Within WC, LiFeMnO4 (Imma) is found to have a magnetic moment per formula unit of 5.65 μB. Within DFT-PBE, K2CaHfTe4 (P2/m) is found to have a magnetic moment of 0.00 μB/formula unit. Within r²SCAN+rVV10, Ba2YbI6 (P-62m) is found to have a magnetic moment of 0.00 μB/formula unit. Within PBE+U, Gd10Os3Ru3Zn4 (R3) (remark: another spin order may be lower) is found to have a net magnetic moment of 71.64 μB/formula unit. TaRe2 (P63/mmc) was studied in DFT (r2SCAN), where its total magnetic moment equals 0.00 μB/formula unit. Within r²SCAN+D4, TaWTe4 (Pmn21) is found to have a net moment of 0.00 μB/formula unit. Within DFT-PBE, FeCo3Pt2 (P3m1) (remark: another spin order may be lower) is found to have a net moment of 8.19 μB/formula unit. Within r²SCAN+rVV10, CsBaP (P4/nmm) is found to have a net moment per formula unit of 0.00 μB. Within r²SCAN+U+rVV10, NaTlFeBr5 (C2/c) is found to have a magnetic moment of 0.00 μB/formula unit. Within DFT-PBE, Eu2OSe (R-3m) (remark: another spin order may be lower) is found to have a magnetic moment per formula unit of 13.97 μB. CrSnF7 (C2/c) was studied in r²SCAN+U+rVV10, where its net moment per formula unit equals 0.00 μB. BaZrPo3 (Pnma) was studied in r²SCAN+rVV10, where its total magnetic moment equals 0.00 μB per formula unit. Within r²SCAN+rVV10, CoPtSb6 (C2/m) is found to have a net moment of 0.82 μB/formula unit. Rb3FeF6 (I4/mmm) was studied in DFT-PBEsol (remark: another spin order may be lower), where its magnetic moment per formula unit equals 5.0 μB. Within DFT (r2SCAN), TaNi5Rh2 (Pbam) is found to have a net magnetic moment of 3.30 μB per formula unit. zinc-blende vanadium monosulfide was studied in hybrid DFT (HSE06) (remark: another spin order may be lower), where its net moment per formula unit equals 2.39 μB.